La8RhGe5 (space group I-4)
functional: r²SCAN
energy above the hull (EAH): 37 meV atom⁻¹
cohesion energy: 4.92 eV atom⁻¹
electronic density of states at the Fermi level N(EF): 0.40 per eV per atom
bare Sommerfeld coefficient: 13.3 mJ/(mol K²)
density ρ: 6.42 g/cm3

Ti9Cd3CN2 (space group P-3m1)
functional: PBEsol+DMFT
Sommerfeld coefficient γ: 44.49 mJ/(mol K²)

RhPdBi6 (space group C2/m)
functional: r2SCAN+rVV10
energy above the hull (EAH): 29 meV atom⁻¹
cohesion energy: 3.33 eV atom⁻¹
electronic density of states at the Fermi level N(EF): 0.41 per eV per atom
bare Sommerfeld coefficient: 7.76 mJ/(mol K²)
density ρ: 10.51 g/cm3
ΔEf with SOC: -0.092 eV atom⁻¹

Ba2Pt5Ge4 (space group Cmce)
functional: r²SCAN
energy above the hull (EAH): 24 meV atom⁻¹
cohesion energy: 5.15 eV atom⁻¹
electronic density of states at the Fermi level N(EF): 0.38 per eV per atom
bare Sommerfeld coefficient: 9.8 mJ/(mol K²)
density ρ: 10.94 g/cm3
ΔEf with SOC: -0.752 eV atom⁻¹

Cu2Ta4O11 (space group C2/c)
functional: r2SCAN+U, harmonic
first phononic bandgap edge ratio f_upper/f_lower from r2SCAN+U (1 when there is no gap): 1
phonon zero-point energy EZP from r2SCAN with a Hubbard U correction: 66.5 meV atom⁻¹
phonon entropy at 298 K calculated with r²SCAN+U: 371 J/(mol K)

ordered GeTe0.75Se0.25 (space group R3m)
functional: r2SCAN+rVV10
vibrational entropy S_vib at T = 50 K: 14.2 J/(mol K)
vibrational entropy S_vib at T = 100 K: 37.4 J/(mol K)
vibrational entropy S_vib at T = 200 K: 68.2 J/(mol K)
vibrational entropy S_vib at T = 298 K: 87.2 J/(mol K)
vibrational entropy S_vib at T = 600 K: 121.6 J/(mol K)
vibrational entropy S_vib at T = 1000 K: 147.0 J/(mol K)

Hf3NiC (space group Cmcm)
functional: PBEsol+DMFT
Sommerfeld coefficient γ: 8.610 mJ/(mol K²)

Os11IrSi12 (space group P3)
functional: r2SCAN, quasi-harmonic to first order, at constant pressure, with the electrons' part, if any
r2SCAN isobaric heat capacity at room temperature: 526 J/(mol K)

ordered Cr3Sn0.25Si0.75 (space group Fm-3)
functional: PBEsol+DMFT
Sommerfeld coefficient γ: 5.912 mJ/(mol K²)

YAgGa3 (space group I4mm)
functional: r²SCAN
energy above the hull (EAH): 42 meV atom⁻¹
cohesion energy: 3.54 eV atom⁻¹
electronic density of states at the Fermi level N(EF): 0.15 per eV per atom
bare Sommerfeld coefficient: 1.80 mJ/(mol K²)
density ρ: 7.03 g/cm3

Mn2Co (space group Imma)
functional: r²SCAN
energy above the hull (EAH): 120 meV atom⁻¹
cohesion energy: 3.83 eV atom⁻¹
electronic density of states at the Fermi level N(EF): 0.49 per eV per atom
bare Sommerfeld coefficient: 3.45 mJ/(mol K²)
density ρ: 7.43 g/cm3

Ag5Zn8 in which aluminum replaces 1 of 16 zinc atoms
functional: r²SCAN
relative formation volume ΔVf/V_elements: -0.976 %
formation enthalpy: -0.0344 eV/atom
E(compound) − E(competing phases): 0.000057 eV/atom

Fe2Co3Pt4 (space group C2/m)
functional: r²SCAN
energy above the hull (EAH): 48 meV atom⁻¹
cohesion energy: 5.35 eV atom⁻¹
electronic density of states at the Fermi level N(EF): 0.56 per eV per atom
bare Sommerfeld coefficient: 11.79 mJ/(mol K²)
density ρ: 14.7 g/cm3
ΔEf with SOC: -0.205 eV atom⁻¹

ScMgAl4 (space group F-43m)
functional: r²SCAN
energy above the hull (EAH): 82 meV atom⁻¹
cohesion energy: 3.59 eV atom⁻¹
electronic density of states at the Fermi level N(EF): 0.56 per eV per atom
bare Sommerfeld coefficient: 7.86 mJ/(mol K²)
density ρ: 2.70 g/cm3

Ca2AgGe3 (space group Fmmm)
functional: r²SCAN
energy above the hull (EAH): 1 meV atom⁻¹
cohesion energy: 3.66 eV atom⁻¹
electronic density of states at the Fermi level N(EF): 0.17 per eV per atom
bare Sommerfeld coefficient: 2.34 mJ/(mol K²)
density ρ: 4.94 g/cm3

amorphous Nb47Ti38Si15 oxide
functional: r2SCAN+rVV10
remark: a learned potential made the glass
vibrational entropy (300 K): 2.16 k_B per atom
vibrational zero-point energy: 77.6 meV atom⁻¹

Ba3AlGe3 (space group Imm2)
functional: r²SCAN
energy above the hull (EAH): 13 meV atom⁻¹
cohesion energy: 3.69 eV atom⁻¹
electronic density of states at the Fermi level N(EF): 0.39 per eV per atom
bare Sommerfeld coefficient: 6.37 mJ/(mol K²)
density ρ: 5.01 g/cm3

Ba2NiUO6 (space group Fm-3m)
functional: r2SCAN+U
CV at 50 K: 51 J/(mol K)
CV at 100 K: 114 J/(mol K)
CV at 200 K: 182 J/(mol K)
CV at 298 K: 211 J/(mol K)
CV at 600 K: 238 J/(mol K)
CV at 1000 K: 245 J/(mol K)

V3AlN (space group Cmcm), on the lattice of V3GaN
functional: PBEsol+DMFT
Sommerfeld coefficient γ: 14.880 mJ/(mol K²)

NpAm2N4 (space group Pbam)
functional: r²SCAN
energy above the hull (EAH): 0.0 meV atom⁻¹
cohesion energy: 5.33 eV atom⁻¹
electronic density of states at the Fermi level N(EF): 0.26 per eV per atom
bare Sommerfeld coefficient: 4.34 mJ/(mol K²)
density ρ: 12.52 g/cm3
ΔEf with SOC: -1.389 eV atom⁻¹

KOH·4H2O (space group P21/c)
functional: r2SCAN+rVV10
vibrational entropy S_vib at T = 50 K: 22 J/(mol K)
vibrational entropy S_vib at T = 100 K: 68 J/(mol K)
vibrational entropy S_vib at T = 200 K: 147 J/(mol K)
vibrational entropy S_vib at T = 298 K: 212 J/(mol K)
vibrational entropy S_vib at T = 600 K: 360 J/(mol K)
vibrational entropy S_vib at T = 1000 K: 495 J/(mol K)

Mn2AlB2 MAB phase (space group Cmmm)
functional: PBEsol+DMFT
Sommerfeld coefficient γ: 17.170 mJ/(mol K²)

TiCrMnIr (space group F-43m)
functional: r²SCAN
energy above the hull (EAH): 0.0 meV atom⁻¹
cohesion energy: 5.15 eV atom⁻¹
electronic density of states at the Fermi level N(EF): 0.03 per eV per atom
bare Sommerfeld coefficient: 0.28 mJ/(mol K²)
density ρ: 10.08 g/cm3
ΔEf with SOC: -0.512 eV atom⁻¹

Ag2CdSnTe4 (space group I-42m)
functional: r2SCAN+rVV10, harmonic, at constant volume
constant-volume heat capacity at 298 K (r2SCAN, harmonic approximation): 194.4 J/(mol K)

Ba2LuBiO6 (space group R-3)
functional: r²SCAN
vibrational entropy S_vib at T = 50 K: 29 J/(mol K)
vibrational entropy S_vib at T = 100 K: 90 J/(mol K)
vibrational entropy S_vib at T = 200 K: 197 J/(mol K)
vibrational entropy S_vib at T = 298 K: 276 J/(mol K)
vibrational entropy S_vib at T = 600 K: 435 J/(mol K)
vibrational entropy S_vib at T = 1000 K: 559 J/(mol K)

W2Mo(0 0 1) slab (space group Cmcm), 11.1 Å film
functional: PBEsol+DMFT
Sommerfeld coefficient γ: 4.986 mJ/(mol K²)

Ti6Ga2C (space group P-62m)
functional: r²SCAN
energy above the hull (EAH): 79 meV atom⁻¹
cohesion energy: 5.09 eV atom⁻¹
electronic density of states at the Fermi level N(EF): 0.54 per eV per atom
bare Sommerfeld coefficient: 11.34 mJ/(mol K²)
density ρ: 5.48 g/cm3

LaNiAl3 (space group Pnma)
functional: r²SCAN
energy above the hull (EAH): 37 meV atom⁻¹
cohesion energy: 4.45 eV atom⁻¹
electronic density of states at the Fermi level N(EF): 0.50 per eV per atom
bare Sommerfeld coefficient: 5.85 mJ/(mol K²)
density ρ: 4.94 g/cm3

Cu2Au (space group I4/mmm)
functional: r²SCAN
energy above the hull (EAH): 25 meV atom⁻¹
cohesion energy: 3.76 eV atom⁻¹
electronic density of states at the Fermi level N(EF): 0.28 per eV per atom
bare Sommerfeld coefficient: 2.01 mJ/(mol K²)
density ρ: 13.26 g/cm3
ΔEf with SOC: -0.029 eV atom⁻¹

Rh4PtZn5 (space group P4/mmm)
functional: r²SCAN
energy above the hull (EAH): 12 meV atom⁻¹
cohesion energy: 3.97 eV atom⁻¹
electronic density of states at the Fermi level N(EF): 0.37 per eV per atom
bare Sommerfeld coefficient: 8.7 mJ/(mol K²)
density ρ: 11.54 g/cm3
ΔEf with SOC: -0.477 eV atom⁻¹

VRh (space group Pm-3m), on the lattice of VCo
functional: PBEsol+DMFT
Sommerfeld coefficient γ: 18.866 mJ/(mol K²)

AgAl with Ga on 2 of 10 Al sites
functional: r²SCAN
relative formation volume ΔVf/V_elements: -1.87 %
formation enthalpy: -0.0109 eV/atom
E(compound) − E(competing phases): 0.0099 eV/atom